Simulation summary

Calculations on BaMg4Pd2 intermetallic [P4_2/mnm, No. 136] with r2SCAN yield a shortest Mg–Pd bond length of 2.77 angstrom and a shortest Ba–Pd bond length of 3.25 angstrom.
Calculations on Ge2SeS [R3m] with r2SCAN+rVV10 yield a shortest Ge–S bond length of 2.45 angstrom and a shortest Ge–Se bond length of 2.53 angstrom.
Calculations on Mg2Ni3Rh intermetallic [P6_3/mmc, No. 194] with r2SCAN yield a shortest Ni–Ni bond length of 2.32 angstrom, a shortest Ni–Rh bond length of 2.49 angstrom and a shortest Mg–Rh bond length of 2.81 angstrom.
Calculations on Sc2IrAl intermetallic [P4/mmm, No. 123] with r2SCAN yield a shortest Sc–Ir bond length of 2.80 angstrom and a shortest Sc–Al bond length of 2.91 angstrom.